Calculated properties

FeSb3P6O24 (space group R3)
functional: r²SCAN+U and HSE06
highest electromechanical coupling k² in the thickness-shear mode: 0.1 %
highest e31,f under substrate clamping: 0.07 C/m²
highest piezoelectric harvester figure of merit: 0.08 GPa

cesium thallium fluoride (Cs3TlF4) (space group R3m), +2% isotropic strain within the (0001) plane
functional: r²SCAN
calculated bandgap: 4.60 eV